Within r2SCAN+rVV10, Pnma TiSi(001) on Fm-3m Rh(100) is found to have a work of separation of 4.65 J/m², a shortest distance across of 2.26 Å and a contact potential of -1.20 eV.
hexagonal Ru(0001)/fcc Ni(111) was studied in r2SCAN+rVV10, where its work of separation equals 4.75 J/m², its shortest distance across equals 2.40 Å and its contact potential equals -0.05 eV.
Within r2SCAN+rVV10, tetragonal Nb3Si(100)/triclinic HfZrO4(001) [baddeleyite (001)] (remark: this method failed a lab check: work of separation) is found to have a work of separation of 2.55 J/m².
tetragonal Ta2B(001)/zinc-blende BN(100) was studied in r2SCAN+rVV10 (remark: this method failed a lab check: work of separation), where its work of separation equals 5.21 J/m².
Within r2SCAN+rVV10, C2/m CuAl(10-1) on Fddd TiSi2(001) is found to have a work of separation of 2.82 J/m², a shortest distance across of 2.33 Å and a contact potential of 0.845 eV.
Within r2SCAN+rVV10, hexagonal LiPd(0001)/D019 Ti3Al(0001) is found to have a work of separation of 4.15 J/m², a shortest distance across of 2.40 Å and a contact potential of 0.909 eV.
Within r2SCAN+rVV10, tetragonal Pd4Se(110)/monoclinic Al2O3(100) (remark: this method failed a lab check: work of separation) is found to have a work of separation of 0.955 J/m².
cubic Ni3Ge(100)/tetragonal MoO2(001) was studied in r2SCAN+rVV10, where its work of separation equals 2.96 J/m², its shortest distance across equals 1.87 Å and its contact potential equals 0.756 eV.
Within r2SCAN+rVV10, Fm-3m Cu(111) on Pnma SnS(100) (remark: this method failed a lab check: work of separation) is found to have a work of separation of 1.10 J/m².
rhombohedral NaBiO3(0001)/cubic CdTe(111)A, lattice match 2 was studied in r2SCAN+rVV10, where its work of separation equals 0.433 J/m², its shortest distance across equals 2.50 Å and its interface dipole equals -2.02 eV.
Within r2SCAN+rVV10, cubic LaMg(100)/tetragonal SnO(001) (remark: this method failed a lab check: work of separation) is found to have a work of separation of 0.93 J/m².
Pnnm InS(010) on Cmc21 Mg2PN3(100) was studied in r2SCAN+rVV10, where its work of separation equals 0.57 J/m², its shortest distance across equals 2.44 Å and its interface dipole equals 2.24 eV.
Within r2SCAN+rVV10, B2 NdHg(111)/monoclinic Nb2O5(100) (remark: this method failed a lab check: work of separation) is found to have a work of separation of 1.96 J/m².
Im-3m Ta(110) on Pbcn Mo2C(010) was studied in r2SCAN+rVV10, where its work of separation equals 5.16 J/m², its shortest distance across equals 2.12 Å and its contact potential equals 0.60 eV.
CsCl-type TbMg(110)/fcc Cu(111), lattice match 4 was studied in r2SCAN+rVV10, where its work of separation equals 2.85 J/m², its shortest distance across equals 2.51 Å and its contact potential equals -1.24 eV.
Within r2SCAN+rVV10, marcasite-type NiSb2(110)/tetragonal Mo2N(100) is found to have a work of separation of 2.31 J/m², a shortest distance across of 1.97 Å and a contact potential of 0.665 eV.
Within r2SCAN+rVV10, Fd-3m MgSc2S4(110) on Fm-3m PbSe(110) is found to have a work of separation of 0.69 J/m², a shortest distance across of 2.63 Å and an interface dipole of 0.34 eV.
Within r2SCAN+rVV10, yellow TlI(010)/trigonal SrSb2O6(10-11) is found to have a work of separation of 0.403 J/m², a shortest distance across of 2.67 Å and an interface dipole of -0.501 eV.
trigonal MgBe2N2(10-11)/tetragonal MgF2(101) was studied in r2SCAN+rVV10, where its work of separation equals 0.79 J/m², its shortest distance across equals 1.67 Å and its interface dipole equals -0.09 eV.
Within r2SCAN+rVV10, P-6m2 TaN(10-10) on Fm-3m GeTe(100) (remark: this method failed a lab check: work of separation) is found to have a work of separation of 0.95 J/m².
3C-Ag(110)/trigonal SiO2(01-11) was studied in r2SCAN+rVV10 (remark: this method failed a lab check: work of separation), where its work of separation equals 0.529 J/m².
half-Heusler LiAlGe(110)/cubic La2O3(110) was studied in r2SCAN+rVV10, where its work of separation equals 1.51 J/m², its shortest distance across equals 1.76 Å and its interface dipole equals 3.12 eV.
t-ZrO2(101)/t-HfO2(101) was studied in r2SCAN+rVV10, where its work of separation equals 2.97 J/m², its shortest distance across equals 2.07 Å and its interface dipole equals -0.0595 eV.
Within r2SCAN+rVV10, a film of Os(0001) on B-ended aluminium diboride-structured TiB2(0001) is found to have a work of separation of 5.06 J/m², a work of adhesion (at most twice the metal's surface energy) of 5.06 J/m², a contact angle of 67 degrees and a spacing of 1.98 Å.
Within r2SCAN+rVV10, orthorhombic P(010)/cubic GaAs(110) is found to have a work of separation of 0.27 J/m², a shortest distance across of 3.43 Å and an interface dipole of 0.09 eV.
cubic SrF2(111)/hexagonal PbI2(0001) [4H polytype] was studied in r2SCAN+rVV10, where its work of separation equals 0.171 J/m², its shortest distance across equals 3.14 Å and its interface dipole equals -0.0413 eV.
Within r2SCAN+rVV10, orthorhombic YCuS2(100)/SnSe(111) [Cmcm], lattice match 2 is found to have a work of separation of 0.527 J/m², a shortest distance across of 2.74 Å and an interface dipole of 0.464 eV.